NaTh2S3 (P63/mmc)
functional: r²SCAN
bulk modulus: 62 GPa